Calculated properties

At the DFT-r2SCAN level, Li₇GaNb₂O₁₀ in #2 shows an electron self-trapping energy of 0.98 eV, a depth of the self-trapped electron's level of 2.30 eV and a depth of the level of an electron self-trapped on Nb of 2.30 eV.